{"formula": "NaPbCu2Cl6", "sg": "P1", "xc": "r2SCAN+U+rVV10", "N(E_F) [per eV per atom]": 0.13}
{"formula": "In2GaAlN4", "sg": "Imm2", "xc": "GLLB-SC", "electron effective mass m* [m_0]": 0.17}